{"compound": "Ga0.5Al0.5N/Ga0.8125Al0.1875N heterojunction, strained to AlN (0001)", "method": "HSE06+SOC", "remark": "this method failed a lab check: barrier for holes", "band offset VBM(Al0.5Ga0.5N) − VBM(Al0.1875Ga0.8125N) [eV]": -0.291}
{"compound": "SrSnO3/KTa0.25Nb0.75O3 on KTa0.25Nb0.75O3(001)", "method": "a dielectric-dependent hybrid+SOC", "band offset VBM(SrSnO3) − VBM(KTa0.25Nb0.75O3) [eV]": -0.615, "computed energy gap of SrSnO3 [eV]": 4.503, "computed energy gap of KTa0.25Nb0.75O3 [eV]": 3.019}
{"compound": "β-Ga0.75Al1.25O3/β-Al1.5In0.25Ga0.25O3 heterojunction, strained to β-Al1.5Ga0.5O3 (−201)", "method": "a dielectric-dependent hybrid+SOC", "remark": "this method failed a lab check: barrier for holes", "band offset VBM(β-Ga0.75Al1.25O3) − VBM(β-Al1.5In0.25Ga0.25O3) [eV]": -0.221}
{"compound": "Si0.03125Ge0.96875/AlAs0.875Sb0.125 on GaAs(110)", "method": "HSE06+SOC", "band offset VBM(Si0.03125Ge0.96875) − VBM(AlAs0.875Sb0.125) [eV]": 0.942, "computed energy gap of Si0.03125Ge0.96875 [eV]": 0.720, "computed energy gap of AlAs0.875Sb0.125 [eV]": 1.599}
{"compound": "β-AlGaO3/β-In0.25Al0.75GaO3 heterojunction, strained to β-AlGaO3 (001)", "method": "a dielectric-dependent hybrid+SOC", "remark": "this method failed a lab check: barrier for holes", "band offset VBM(β-AlGaO3) − VBM(β-In0.25Al0.75GaO3) [eV]": -0.141}
{"compound": "YScO3/Ba0.5Ca0.5SnO3 on GdScO3(001)", "method": "a dielectric-dependent hybrid+SOC", "band offset VBM(YScO3) − VBM(Ba0.5Ca0.5SnO3) [eV]": 0.887, "computed energy gap of YScO3 [eV]": 6.651, "computed energy gap of Ba0.5Ca0.5SnO3 [eV]": 4.330}
{"compound": "Ga0.8125Al0.1875N/In0.125Al0.5Ga0.375N heterojunction, strained to GaN (10−10)", "method": "HSE06+SOC", "remark": "this method failed a lab check: barrier for holes", "band offset VBM(Al0.1875Ga0.8125N) − VBM(In0.125Al0.5Ga0.375N) [eV]": -0.007}
{"compound": "AgNbO3/K0.5Na0.5SbO3 on K0.5Na0.5SbO3(001)", "method": "a dielectric-dependent hybrid+SOC", "band offset VBM(AgNbO3) − VBM(K0.5Na0.5SbO3) [eV]": 1.461, "computed energy gap of AgNbO3 [eV]": 2.161, "computed energy gap of K0.5Na0.5SbO3 [eV]": 2.577}
{"compound": "GaAs/Cd0.75Zn0.25S heterojunction, strained to GaAs (110)", "method": "HSE06+SOC", "band offset VBM(GaAs) − VBM(Zn0.25Cd0.75S) [eV]": 1.408, "computed energy gap of GaAs [eV]": 1.304, "computed energy gap of Cd0.75Zn0.25S [eV]": 2.290}
{"compound": "AgNbO3/CaZr0.5Ge0.5O3 on KSbO3(001)", "method": "a dielectric-dependent hybrid+SOC", "band offset VBM(AgNbO3) − VBM(CaZr0.5Ge0.5O3) [eV]": 1.29, "computed energy gap of AgNbO3 [eV]": 2.27, "computed energy gap of CaZr0.5Ge0.5O3 [eV]": 6.31}
{"compound": "La0.5Bi0.5GaO3/La0.5Y0.5ScO3 on SrTiO3(001)", "method": "a dielectric-dependent hybrid+SOC", "band offset VBM(La0.5Bi0.5GaO3) − VBM(La0.5Y0.5ScO3) [eV]": 0.648, "computed energy gap of La0.5Bi0.5GaO3 [eV]": 4.110, "computed energy gap of La0.5Y0.5ScO3 [eV]": 6.366}
{"compound": "In0.125Al0.625Ga0.25N/Ga0.75In0.25N heterojunction, strained to GaN (0001)", "method": "HSE06+SOC", "remark": "this method failed a lab check: barrier for holes", "band offset VBM(In0.125Al0.625Ga0.25N) − VBM(In0.25Ga0.75N) [eV]": -0.517}
{"compound": "Ga0.6875Al0.3125N/AlN heterojunction, strained to Ga0.6875Al0.3125N (0001)", "method": "HSE06+SOC", "remark": "this method failed a lab check: barrier for holes", "band offset VBM(Al0.3125Ga0.6875N) − VBM(AlN) [eV]": 0.352}
{"compound": "CaHfO3/YLu0.25Sc0.75O3 heterojunction, strained to YLu0.25Sc0.75O3 (001)", "method": "a dielectric-dependent hybrid+SOC", "band offset VBM(CaHfO3) − VBM(YSc0.75Lu0.25O3) [eV]": -0.759, "computed energy gap of CaHfO3 [eV]": 6.716, "computed energy gap of YLu0.25Sc0.75O3 [eV]": 6.501}
{"compound": "β-Ga1.75Al0.25O3/β-Ga0.5Al1.5O3 heterojunction, strained to β-Ga1.75Al0.25O3 (010)", "method": "a dielectric-dependent hybrid+SOC", "remark": "this method failed a lab check: barrier for holes", "band offset VBM(β-Ga1.75Al0.25O3) − VBM(β-Ga0.5Al1.5O3) [eV]": 0.178}
{"compound": "NaTaO3/Na0.5Ag0.5NbO3 on SrTiO3(001)", "method": "a dielectric-dependent hybrid+SOC", "band offset VBM(NaTaO3) − VBM(Na0.5Ag0.5NbO3) [eV]": -1.028, "computed energy gap of NaTaO3 [eV]": 4.452, "computed energy gap of Na0.5Ag0.5NbO3 [eV]": 2.487}